First-principles data

| Formula | Space group | Method | Remark | Minimum interatomic distance [Å] |
|---|---|---|---|---|
| monoclinic MnFe5Ni6 intermetallic | C2/m, no. 12 | DFT (PBEsol) | - | 2.444 |
| BaMnAs2O8 | C2/m | r2SCAN meta-GGA | not the ground state | 1.661 |